Simulation summary

Calculations on melt-quenched amorphous Al-Mg-O-N (cation ratio Al:Mg = 94:6, N/(N+O) = 0.5) with r2SCAN+rVV10 (remark: a learned potential made the glass) yield a vibrational entropy at 300 K of 1.48 k_B per atom and a zero-point energy of 92.7 meV/atom.
Calculations on melt-quenched amorphous SiSrOx (Si:Sr = 90:10) with r2SCAN+rVV10 (remark: a learned potential made the glass) yield a vibrational entropy at 300 K of 1.83 k_B per atom and a zero-point energy of 101 meV/atom.